{"formula": "WAlN₂", "sg": "P3m1", "xc": "PET-MAD-S 1.6 (machine-learned potential)", "lowest Γ-point phonon frequency excluding acoustic modes (imaginary reported as negative) [1/cm]": 195.4}